DFT results

Q: What does PET-MAD-S 1.6 (machine-learned potential) give for In1 N4 Sc2 Y1 (space group P2/m)?
A: The unit cell volume (Z = 1) is 100.1 Å³.

Task: estimate the GGA-PBE result for ordered Cd<sub>0.5</sub>Hg<sub>0.5</sub>S (space group Pmn2<sub>1</sub>).
Answer: conventional cell volume (8 atoms) 211.7 Å³

Q: What does r²SCAN give for gamma''-NbNi3 (space group I4/mmm)?
A: The conventional cell volume (Z = 2) is 96.48 Å³.

Task: estimate the r²SCAN result for O1 Zr2 (space group Pnnm).
Answer: volume of the conventional unit cell 95.32 Å³ and number of formula units Z 2

Task: estimate the rigid-ion Morse (force field) result for Ge1 Mg2 O6 Sn1 (space group R3).
Answer: conventional cell volume (hexagonal axes) 316.1 Å³ and number of formula units Z 3

Task: estimate the r²SCAN result for KLiS (space group P4/nmm).
Answer: conventional cell volume 129.1 Å³ and number of atoms in the cell 6

Task: estimate the PBE0 result for RhSi (space group P21/c).
Answer: volume of the unit cell (Z = 4) 103.4 Å³

Task: estimate the PBE+D3(BJ) result for ordered GaSe<sub>0.625</sub>S<sub>0.375</sub> (space group P3m1).
Answer: unit cell volume (16 atoms) 372.0 Å³

Task: estimate the HSE result for Ag1 Cu1 Hg1 Si1 Te4 (space group I-4).
Answer: conventional cell volume (Z = 2) 477.6 Å³

Q: What does GGA-PBEsol give for Ba1 Ca1 O6 Os1 (space group P3)?
A: The cell volume V (9 atoms) is 116.3 Å³ and the volume per atom is 12.92 Å³.

Task: estimate the r²SCAN result for BaSrFe2N6 (space group Fm-3m) (remark: doubtful).
Answer: cell volume 491.8 Å³ and number of formula units Z 4

Task: estimate the PET-OMat-S (machine-learned potential) result for Hf1 Mo1 Ti1 Zn1 (space group P4mm).
Answer: unit cell volume (Z = 1) 68.97 Å³ and volume per atom 17.24 Å³

Q: What does HSE give for Co2Pt7 (space group Fmmm)?
A: The unit cell volume is 528.9 Å³, the number of formula units Z is 4 and the volume per atom is 14.69 Å³.

Task: estimate the PET-OMat-S (machine-learned potential) result for ordered Mg<sub>0.5</sub>Zn<sub>0.5</sub>S (space group Cm).
Answer: cell volume V 693.0 Å³, number of atoms in the cell 32 and volume per atom 21.66 Å³

Task: estimate the SevenNet-0 (machine-learned potential) result for Au1 Co1 In2 (space group Cmmm).
Answer: cell volume V (24 atoms) 492.4 Å³

Q: What does HSE06+D3 give for Hg4 O28 S5 Se3 (space group P1)?
A: The cell volume (40 atoms) is 655.6 Å³.

Q: What does PBE+D3(BJ) give for CuAuBr2 (space group P3m1)?
A: The conventional cell volume (Z = 2) is 183.5 Å³.

Q: What does HSEsol give for Rb2Pd3S4 (space group Fmmm)?
A: The cell volume (36 atoms) is 875.2 Å³.

Task: estimate the GGA-PBEsol result for B4 La3 (space group Immm).
Answer: unit cell volume (Z = 2) 262.8 Å³

Q: What does MACE-MPA-0 (machine-learned potential) give for Be3 Mg1 O4 (space group I-42m)?
A: The volume of the conventional unit cell (16 atoms) is 131.1 Å³.

Q: What does AM05 give for Pd2Ge (space group P63/mmc)?
A: The cell volume is 87.33 Å³ and the number of formula units Z is 2.

Task: estimate the r²SCAN result for Nb<sub>2</sub>GaC MAX phase.
Answer: unit cell volume (Z = 2) 115.6 Å³

Task: estimate the r²SCAN+D4 result for MnAl<sub>2</sub>O<sub>4</sub> spinel.
Answer: unit-cell volume (Z = 8) 546.0 Å³

Task: estimate the LDA result for La1 Ni2 Sc1 Sn2 (space group P-3m1).
Answer: unit cell volume 117.9 Å³ and number of formula units Z 1

Task: estimate the LDA result for KGeP (space group R3m).
Answer: volume of the conventional unit cell (hexagonal axes) 216.7 Å³ and number of formula units Z 3

Task: estimate the LDA result for AlGaN2 (space group P3m1).
Answer: unit cell volume 42.74 Å³ and number of formula units Z 1

Q: What does r²SCAN+rVV10 give for Po1 Sn5 Te4 (space group I4mm)?
A: The unit-cell volume is 648.2 Å³ and the number of atoms in the cell is 20.

Q: What does optB88-vdW give for Hf1 W4 Zr1 (space group F-43m)?
A: The volume of the unit cell is 441.4 Å³, the number of formula units Z is 4 and the volume per atom is 18.39 Å³.

Q: What does revTPSS give for As1 Hf4 S1 Si2 (space group P-6m2)?
A: The unit cell volume is 149.0 Å³ and the number of formula units Z is 1.

Q: What does r²SCAN+U give for Ag3 Nb1 Ni1 O5 (space group P-1)?
A: The unit cell volume is 542.0 Å³, the number of formula units Z is 4 and the volume per atom is 13.55 Å³.

Q: What does r²SCAN+rVV10 give for GaS2 (space group Ima2)?
A: The cell volume V is 1082 Å³ and the number of atoms in the cell is 48.

Q: What does r²SCAN give for Nb1 S2 Tl1 (space group P6<sub>3</sub>/mmc)?
A: The unit cell volume (8 atoms) is 179.4 Å³.